- tetragonal NaCdP (space group P4/nmm): PBEsol lowest zone-center optical phonon frequency (negative if imaginary) 86.97 cm⁻¹
- orthorhombic BaSrAuSi3 (space group Fmmm): r2SCAN Fermi-level density of states 0.16 per eV per atom